First-principles data

| compound | functional | unit cell volume [Å³] | number of atoms in the cell |
|---|---|---|---|
| wurtzite CdS | SCAN | 100.5 | 4 |